ZnGaInO4 (P2/m, no. 10), substitutional nitrogen impurity at the oxygen site neighboring a substitutional nitrogen impurity at the oxygen site, chemically ordered alloy
functional: PBE0
remark: N_O–N_O(+3) may not be converged; the host may rearrange around N_O(+3); N_O(+3) may not be converged
binding energy (positive if they attract) (N_O(0) + N_O(+3) → N_O–N_O(+3)): 3.36 eV

CaF2 (Fm-3m, no. 225), hydrogen in an interstitial position neighboring a substitutional sodium impurity at the calcium site
functional: r2SCAN meta-GGA
binding energy (positive if they attract) (Na_Ca(-1) + H_i(+1) → Na_Ca–H_i(0)): 1.08 eV
binding energy (positive if they attract) (Na_Ca(-1) + H_i(-1) → Na_Ca–H_i(-2)): -0.37 eV

monoclinic ZrO2 (P21/c), Mg on Zr's site next to Mg on Zr's site
functional: r2SCAN meta-GGA
remark: the host may rearrange around Mg_Zr–Mg_Zr(-1)
binding energy (positive if they attract) (Mg_Zr(-1) + Mg_Zr(0) → Mg_Zr–Mg_Zr(-1)): 1.06 eV

monoclinic Ga2O3, substitutional beryllium impurity at the gallium site neighboring a substitutional beryllium impurity at the gallium site
functional: HSE06 hybrid DFT
remark: the host may rearrange around Be_Ga–Be_Ga(+2)
binding energy (positive if they attract) (Fermi level at the host's own trapped hole's level): 0.32 eV

monoclinic HfO2 (P2_1/c, no. 14), substitutional indium impurity at the hafnium site neighboring a substitutional carbon impurity at the oxygen site
functional: PBE0
binding energy (positive if they attract) (C_O(+4) + In_Hf(-1) → C_O–In_Hf(+3)): 1.43 eV
binding energy (positive if they attract) (C_O(+1) + In_Hf(-1) → C_O–In_Hf(0)): 0.72 eV
binding energy (positive if they attract) (C_O(-2) + In_Hf(-1) → C_O–In_Hf(-3)): -0.19 eV

2H-AlN, substitutional yttrium impurity at the aluminum site neighboring a substitutional scandium impurity at the aluminum site
functional: HSE06 hybrid DFT
binding energy (positive if they attract) (Sc_Al(0) + Y_Al(+1) → Sc_Al–Y_Al(+1)): -0.03 eV
binding energy (positive if they attract) (Sc_Al(0) + Y_Al(0) → Sc_Al–Y_Al(0)): -0.02 eV
binding energy (positive if they attract) (Sc_Al(0) + Y_Al(0) + e⁻ → Sc_Al–Y_Al(-1)): 0.20 eV

wurtzite BeO (P63mc), vacancy of Be next to a vacancy of Be
functional: HSE06 hybrid DFT
remark: v_Be–v_Be(-3) may not be converged; v_Be–v_Be can rearrange into a lower defect
binding energy (positive if they attract) (v_Be(-2) + v_Be(-1) → v_Be–v_Be(-3)): -0.43 eV

zinc-blende GaAs (F-43m), As on Ga's site next to As on Ga's site
functional: r2SCAN meta-GGA
remark: the host may rearrange around As_Ga–As_Ga(0)
binding energy (positive if they attract) (As_Ga(0) + As_Ga(0) → As_Ga–As_Ga(0)): 0.17 eV

alpha-quartz GeO2, oxygen vacancy neighboring a substitutional aluminum impurity at the germanium site
functional: PBE0
binding energy (positive if they attract) (Al_Ge(-1) + v_O(+2) → Al_Ge–v_O(+1)): 1.65 eV
binding energy (positive if they attract) (Al_Ge(-1) + v_O(0) → Al_Ge–v_O(-1)): -0.37 eV

alpha-Al2O3, substitutional silicon impurity at the aluminum site neighboring a substitutional lanthanum impurity at the aluminum site
functional: r2SCAN meta-GGA
remark: some electrons of La_Al–Si_Al(-3) may be the host's own; some electrons of Si_Al(-3) may be the host's own
binding energy (positive if they attract) (La_Al(0) + Si_Al(-3) → La_Al–Si_Al(-3)): 1.20 eV

low quartz (SiO2), substitutional carbon impurity at the oxygen site neighboring a substitutional arsenic impurity at the silicon site
functional: HSE06 hybrid DFT
remark: As_Si–C_O(+1) can rearrange into a lower defect; As_Si–C_O can rearrange into a lower defect
binding energy (positive if they attract) (As_Si(+1) + C_O(0) → As_Si–C_O(+1)): 1.89 eV

zinc-blende InP (F-43m, no. 216), substitutional silicon impurity at the indium site neighboring a substitutional sulfur impurity at the phosphorus site
functional: HSE06 hybrid DFT
binding energy (positive if they attract) (S_P(+1) + Si_In(+1) → S_P–Si_In(+2)): -0.62 eV
binding energy (positive if they attract) (S_P(+1) + Si_In(+1) + e⁻ → S_P–Si_In(+1)): -0.60 eV

HfZrO4 (Pc), Al on Hf's site next to Si on Hf's site, an ordered alloy
functional: PBE0
binding energy (positive if they attract) (Al_Hf(0) + Si_Hf(0) → Al_Hf–Si_Hf(0)): 0.76 eV
binding energy (positive if they attract) (Al_Hf(-1) + Si_Hf(0) → Al_Hf–Si_Hf(-1)): 0.81 eV

rutile SnO2, substitutional zinc impurity at the tin site neighboring a substitutional fluorine impurity at the oxygen site
functional: PBE0
binding energy (positive if they attract) (F_O(+1) + Zn_Sn(0) → F_O–Zn_Sn(+1)): 0.72 eV
binding energy (positive if they attract) (F_O(+1) + Zn_Sn(-1) → F_O–Zn_Sn(0)): 1.20 eV
binding energy (positive if they attract) (F_O(+1) + Zn_Sn(-2) → F_O–Zn_Sn(-1)): 1.46 eV

diamond-cubic Ge (Fd-3m), interstitial H next to interstitial O
functional: r2SCAN meta-GGA
binding energy (positive if they attract) (H_i(+1) + O_i(0) → H_i–O_i(+1)): 0.89 eV

wurtzite ZnO, substitutional tin impurity at the zinc site neighboring a substitutional indium impurity at the zinc site
functional: r2SCAN meta-GGA
binding energy (positive if they attract) (In_Zn(+1) + Sn_Zn(+2) → In_Zn–Sn_Zn(+3)): -0.92 eV
binding energy (positive if they attract) (In_Zn(+1) + Sn_Zn(+1) → In_Zn–Sn_Zn(+2)): -0.50 eV

C (Fd-3m, no. 227), substitutional magnesium neighboring substitutional magnesium
functional: HSE06 hybrid DFT
remark: Mg_C–Mg_C(+2) is lower with its parts further apart; Mg_C–Mg_C(+2) may not be converged; a lower state of Mg_C–Mg_C(+2) may be missing
binding energy (positive if they attract) (Mg_C(+1) + Mg_C(+1) → Mg_C–Mg_C(+2)): 3.10 eV

hexagonal La2O3, substitutional hafnium impurity at the lanthanum site neighboring a substitutional germanium impurity at the lanthanum site
functional: HSE06 hybrid DFT
binding energy (positive if they attract) (Fermi level at the host's own trapped hole's level): 0.33 eV
binding energy (positive if they attract) (Fermi level at mid-gap): 0.33 eV

rock-salt MgO, substitutional scandium impurity at the magnesium site neighboring a substitutional sodium impurity at the magnesium site
functional: HSE06 hybrid DFT
binding energy (positive if they attract) (Fermi level at the valence band's top): 0.23 eV
binding energy (positive if they attract) (Fermi level at mid-gap): 0.51 eV
binding energy (positive if they attract) (Fermi level at the conduction band's bottom): 0.24 eV
binding energy (positive if they attract) (between neutral defects): 6.50 eV

2H-WSe2, hydrogen in an interstitial position neighboring a substitutional niobium impurity at the tungsten site
functional: r2SCAN meta-GGA
binding energy (positive if they attract) (Nb_W(-1) + H_i(+1) → Nb_W–H_i(0)): 0.64 eV

rutile TiO2, oxygen vacancy neighboring a substitutional gallium impurity at the titanium site
functional: r2SCAN meta-GGA
remark: sensitive to the host's soft mode
binding energy (positive if they attract) (Ga_Ti(-1) + v_O(+2) → Ga_Ti–v_O(+1)): 0.25 eV

wurtzite GaN (P63mc), Sc on Ga's site next to Sc on Ga's site
functional: r2SCAN meta-GGA
binding energy (positive if they attract) (Sc_Ga(0) + Sc_Ga(0) → Sc_Ga–Sc_Ga(0)): 0.02 eV

4H-SiC, carbon vacancy neighboring a substitutional chlorine impurity at the carbon site
functional: HSE06 hybrid DFT
remark: Cl_C–v_C(0) has rearranged away from the named sites
binding energy (positive if they attract) (between neutral defects): 3.08 eV

alpha-SnO (P4/nmm), F on O's site next to N on O's site
functional: HSE06 hybrid DFT
binding energy (positive if they attract) (F_O(+1) + N_O(-1) → F_O–N_O(0)): 0.28 eV

Cu2O (Pn-3m, no. 224), substitutional magnesium impurity at the copper site neighboring a substitutional magnesium impurity at the copper site
functional: HSE06 hybrid DFT
remark: the host may rearrange around Mg_Cu–Mg_Cu(0)
binding energy (positive if they attract) (Mg_Cu(0) + Mg_Cu(0) → Mg_Cu–Mg_Cu(0)): 1.86 eV

cubic ZnTe, substitutional chlorine impurity at the tellurium site neighboring a substitutional chlorine impurity at the tellurium site
functional: r2SCAN meta-GGA
remark: the host may rearrange around Cl_Te–Cl_Te(0); the host may rearrange around Cl_Te(-1)
binding energy (positive if they attract) (Cl_Te(-1) + Cl_Te(+1) → Cl_Te–Cl_Te(0)): 0.81 eV

beta-Si3N4 (P6_3/m, no. 176), substitutional germanium impurity at the silicon site neighboring a substitutional boron impurity at the silicon site
functional: r2SCAN meta-GGA
remark: some electrons of B_Si–Ge_Si(-3) may be the host's own
binding energy (positive if they attract) (B_Si(-1) + Ge_Si(-2) → B_Si–Ge_Si(-3)): -0.74 eV

h-BN, substitutional beryllium impurity at the boron site neighboring a substitutional beryllium impurity at the boron site
functional: r2SCAN meta-GGA
binding energy (positive if they attract) (Be_B(0) + Be_B(0) → Be_B–Be_B(0)): 0.35 eV
binding energy (positive if they attract) (Be_B(-1) + Be_B(0) → Be_B–Be_B(-1)): 0.19 eV
binding energy (positive if they attract) (Be_B(-1) + Be_B(-1) → Be_B–Be_B(-2)): -1.24 eV

sinoite (Si2N2O), hydrogen in an interstitial position neighboring a silicon vacancy
functional: HSE06 hybrid DFT
remark: the host may rearrange around v_Si(-2); v_Si can rearrange into a lower defect
binding energy (positive if they attract) (Fermi level at mid-gap): 3.74 eV